Calculated properties

1. Pd2Ag (C2/m): r2SCAN elastic constant (C44) 40.5 GPa, elastic constant (C55) 53.4 GPa, elastic constant (C66) 34.5 GPa, elastic constant (C15) -19.8 GPa, elastic constant (C25) 10.7 GPa, elastic constant (C35) 8.3 GPa
2. YScSbTe (R3m): r²SCAN+rVV10 elastic constant (C11) 107 GPa, elastic constant (C12) 39.6 GPa, elastic constant (C13) 48.1 GPa, elastic constant (C33) 117 GPa, elastic constant (C44) 51.4 GPa, elastic constant (C14) -8.9 GPa
3. Mg3CuAl3Si2 (No. 189): r2SCAN elastic constant (C11) 162 GPa, elastic constant (C12) 51.0 GPa, elastic constant (C13) 41.3 GPa, elastic constant (C33) 156 GPa, elastic constant (C44) 46.9 GPa
4. Sn5TeSe5 (No. 12): r²SCAN+rVV10 elastic constant (C44) 6.4 GPa, elastic constant (C55) 28.6 GPa, elastic constant (C66) 10.0 GPa, elastic constant (C15) -9.4 GPa, elastic constant (C25) -0.9 GPa, elastic constant (C35) 19.0 GPa
5. LaYBi (No. 129): r²SCAN+rVV10 elastic constant (C11) 86.4 GPa, elastic constant (C12) 45.1 GPa, elastic constant (C13) 33.4 GPa, elastic constant (C33) 108 GPa, elastic constant (C44) 24.3 GPa, elastic constant (C66) 42.5 GPa
6. C20H10CoN12 (No. 2): r²SCAN+rVV10 elastic constant (C45) 2.5 GPa, elastic constant (C46) -4.3 GPa, elastic constant (C56) -3.1 GPa
7. MoZn (No. 139): r2SCAN elastic constant (C11) 310 GPa, elastic constant (C12) 83.1 GPa, elastic constant (C13) 149 GPa, elastic constant (C33) 215 GPa, elastic constant (C44) 110 GPa, elastic constant (C66) 11.4 GPa
8. C2N3S3 (No. 14): r²SCAN+rVV10 elastic constant (C11) 37.8 GPa, elastic constant (C12) 9.5 GPa, elastic constant (C13) 11.9 GPa, elastic constant (C22) 17.1 GPa, elastic constant (C23) 6.9 GPa, elastic constant (C33) 36.0 GPa
9. Sn4Se3S (No. 6): r²SCAN+rVV10 and r²SCAN elastic constant (C11) 35.4 GPa, elastic constant (C12) 32.0 GPa, elastic constant (C13) 17.7 GPa, elastic constant (C22) 78.6 GPa, elastic constant (C23) 13.8 GPa, elastic constant (C33) 56.0 GPa
10. KOsF6 (R-3): r2SCAN elastic constant (C15) -0.3 GPa
11. VW2MnB4 (No. 25): r2SCAN elastic constant (C11) 585 GPa, elastic constant (C12) 167 GPa, elastic constant (C13) 166 GPa, elastic constant (C22) 517 GPa, elastic constant (C23) 179 GPa, elastic constant (C33) 584 GPa
12. TiPd4Zn5 (No. 123): r2SCAN (remark: elastically unstable) elastic constant (C11) 152 GPa, elastic constant (C12) 156 GPa, elastic constant (C13) 135 GPa, elastic constant (C33) 171 GPa, elastic constant (C44) 87.1 GPa, elastic constant (C66) 88.4 GPa